Calculations on Mg3SnSi2O8 (C2/m) (+1% biaxial strain in the (100) plane) with mBJ yield a calculated energy band gap of 3.26 eV.
Calculations on Cs3NpF6 (C2/m) with r2SCAN yield a conduction-band density-of-states effective mass of 0.32 m_0, an effective density of states at the conduction band edge at 300 K of 4.6e+18 cm⁻³, a CB1–CB2 separation within the CBM spin channel of 0.65 eV, a separation between E_c↑ and E_c↓ of 0.09 eV, a m*_DOS,h of 22 m_0 and a 300 K effective density of valence-band states N_V of 2.5e+21 cm⁻³.
With r2SCAN, we obtain for trigonal ordered Mg0.5Zn0.5S (P3m1) a constant-volume specific heat (Cv, 298 K) of 0.576 J/(g K).
Calculations on monoclinic Pd2RbP2 (C2/c) with r2SCAN yield a ρ of 5.06 g/cm³, an energy relative to competing phases of -16 meV per atom, a cohesive energy (E_coh) of 3.73 eV/atom and an electronic density of states at the Fermi level N(E_F) of 0.28 per eV per atom.
Calculations on a single Cr ↔ Te site swap in monoclinic Cr3Te4 (charge: 0) with r2SCAN+rVV10 (remark: ends as another defect, in which an exchanged atom lies far from the site that it was given) yield a formation energy of a close antisite pair of 5.10 eV.
Calculations on rhombohedral NiPtLaSi (R3m) with r2SCAN yield a bulk resistivity at room temperature of 16.5 uOhm cm.
With r2SCAN, we obtain for WPdPt6 (P4/mmm) (remark: metallic, and in good metals electrons carry most of the heat) a Pugh's ratio B/G of 2.90, a longitudinal sound velocity of 4.43 km/s, a transverse speed of sound of 2.15 km/s, an average elastic wave velocity v_m of 2.42 km/s, a Debye characteristic temperature of 291 K and a minimum lattice thermal conductivity of 0.79 W/m·K.
With r2SCAN, we obtain for hexagonal ZnSrSi(10-11) (P63/mmc) (top layer a half layer of Sr, then Zn) an outward relaxation of surface Sr atoms relative to the slab center of -0.21 angstrom.
With r2SCAN+rVV10, we obtain for monoclinic ordered Ga0.75Al0.25N (Pm) an elastic shear modulus of 118 GPa and an elastic modulus (E) of 296 GPa.
Calculations on In_Cd in rhombohedral Ga4CdAs4S (R3m) with r2SCAN with HSE06 band edges yield a (1+/0) charge transition level above the VBM of 1.23 eV and a (1+/0) charge transition level below the CBM of 0.01 eV.
Calculations on hexagonal CuZr2As2 (P63/mmc) with PBEsol yield a formation enthalpy of -0.87 eV/atom.
Calculations on monoclinic Ag3Pd6Te (P21/m) with PBEsol yield a ρ of 11.38 g/cm³, an energy relative to competing phases of 8 meV per atom and an electronic density of states at the Fermi level N(E_F) of 0.44 per eV per atom.
With r2SCAN, we obtain for monoclinic WCa2O5 (C2) an average Bader charge of Ca of 1.61 e, an average Bader charge of W of 3.08 e and an average Bader charge of O of -1.26 e.
Calculations on interstitial O in Tm6UO12 (R-3) with r2SCAN with HSE06 band edges (remark: 4f levels left out) yield a (1+/0) charge transition level above the VBM of 0.95 eV, a (1+/0) charge transition level below the CBM of 2.77 eV, a (0/2-) charge transition level above the VBM of 1.65 eV and a (0/2-) charge transition level below the CBM of 2.07 eV.
With r2SCAN with HSE06's shift, we obtain for melt-quenched amorphous (In2O3)0.282(ZnO)0.474(SiO2)0.244 (remark: a learned potential made the glass) a refractive index at 633 nm of 1.946.
Calculations on hexagonal BiAgSr (P63/mmc) with r2SCAN+rVV10 yield an elastic shear modulus of 27.0 GPa, an elastic modulus (E) of 67.1 GPa, a Poisson's coefficient ν of 0.24, a ρ of 7.58 g/cm³, a bulk modulus of 39.4 GPa and a universal anisotropy index A^U of 0.52.
In the lab, PtNa2F6 (P321) shows a refractive index of 1.469 (single crystal, middle principal value). Calculations on trigonal PtNa2F6 (P321) with r2SCAN shifted to the HSE06 gap yield a refractive index in the long-wavelength limit of 1.52, an electronic dielectric constant of 2.31, a refractive index at 589 nm of 1.53, a birefringence Δn at long wavelengths of 0.021, a Δn at 589 nm of 0.023 and an Abbe number V_d of 49.
With r2SCAN, we obtain for tetragonal CuZrSiP (P4/nmm) a P c-axis RMS displacement at 298 K of 0.074 angstrom and a P RMS displacement ⊥ c at 298 K of 0.063 angstrom.
Calculations on S vacancy in KCuS (Pnma) with r2SCAN+rVV10 with HSE06 band edges (remark: further charges may be stable) yield a FWHM at 300 K of the luminescence from electron capture by a centre of charge +1 of 0.30 eV.
With r2SCAN, we obtain for rhombohedral Sn3Sb2Te2 (R-3m) a second-largest principal plasma energy ħω_p as a fraction of the largest of 0.93, a solar-weighted absorptance of a planar surface of 23 %, a light transmittance τ_v of a layer of thickness 10 nm under daylight illumination of 17 %, a plasmonic FOM (−Re ε/Im ε) at 350 nm of 1.46, a spectral reflectance at 350 nm of 72 % and a 350 nm reflectivity contrast between light polarizations of 1 points.
With HSE06 + spin-orbit coupling, we obtain for InAsP (75% P)/InGaSb (56.25% In), strained to Al0.25Ga0.75Sb (001) an E_c(second layer) - E_c(first layer) of 0.408 eV, an E_v(first layer) - E_v(second layer) of -0.894 eV, a calculated band gap E_g of the first layer of 0.740 eV and a calculated band gap E_g of the second layer of 0.254 eV.
Calculations on Mg4SSeTe2 (P3m1) with r2SCAN yield a direction-averaged hole mass m_h (harmonic mean) of 0.555 m_0.
Calculations on C_N in monoclinic Al7BN8 (Cm) (site 2a at 0.42 0 0.67) with HSE06 yield a zero-phonon line for electron capture in charge state 0 of 3.20 eV, a mean energy of the phonons coupled to electron capture by a center of charge 0 of 90 meV and a FWHM at 300 K of the luminescence from electron capture by a centre of charge 0 of 0.69 eV.
With HSE06, we obtain for trigonal ordered Hg0.25Mg0.75Se0.75Te0.25 (P3m1) (+1.2% biaxial strain in the (11-20) plane) a lowest zone-centre optic mode frequency (negative when imaginary) of 26.58 cm^-1.